Computed values

vdW-DF2 gives trigonal VZrS3Te (space group P3m1) a unit cell volume (6 atoms) of 148.9 Å³.

PBEsol predicts that tetragonal Ag3Cu3NbTa (space group P4mm) has a unit cell volume of 118.8 Å³ and a number of formula units Z of 1.